[r2SCAN+rVV10] LiTl2CuTe2 (Ibam): electron density of states mass = 0.57 m_e, effective density of conduction states at 300 K = 1.1e+19 per cm³, distance to the next conduction band = 0.94 eV, hole mass = 0.59 m_e, hole density of states mass = 3.9 m_e, effective density of valence states at 300 K = 1.9e+20 per cm³